Computed values

tetragonal In$_{2}$RuNi (P4/mmm) | DFT (r2SCAN) | reflectance at 450 nm 42 % | reflectance at 550 nm 47 % | reflectance at 633 nm 51 % | reflectance at 650 nm 53 %
trigonal Zn$_{2}$Ag$_{2}$MgSr (P$\bar{3}$m1) | DFT (r2SCAN) | reflectance at 450 nm 58 % | reflectance at 550 nm 68 % | reflectance at 633 nm 80 % | reflectance at 650 nm 80 %
Nb4Ni4Si7 (I4/mmm) | DFT (r2SCAN) | reflectance at 450 nm 40 % | reflectance at 550 nm 50 % | reflectance at 633 nm 53 % | reflectance at 650 nm 53 %
tetragonal Mo$_{2}$Nb$_{3}$Hf (P4/mmm) | DFT (r2SCAN) | reflectance at 450 nm 57 % | reflectance at 550 nm 63 % | reflectance at 633 nm 64 % | reflectance at 650 nm 64 %
Ce2Ni21B6 (Fm-3m) | DFT (r2SCAN) | reflectance at 450 nm 54 % | reflectance at 550 nm 55 % | reflectance at 633 nm 57 % | reflectance at 650 nm 59 %
tetragonal InPd$_{2}$Y$_{2}$ (P4/mbm) | DFT (r2SCAN) | reflectance at 450 nm 49 % | reflectance at 550 nm 48 % | reflectance at 633 nm 52 % | reflectance at 650 nm 52 %
La2Ni3IrGa4 (P-4m2) | DFT (r2SCAN) | reflectance at 450 nm 51 % | reflectance at 550 nm 60 % | reflectance at 633 nm 57 % | reflectance at 650 nm 57 %
orthorhombic Ag$_{5}$CuPd$_{2}$ (Pbam) | DFT (r2SCAN) | reflectance at 450 nm 49 % | reflectance at 550 nm 58 % | reflectance at 633 nm 66 % | reflectance at 650 nm 66 %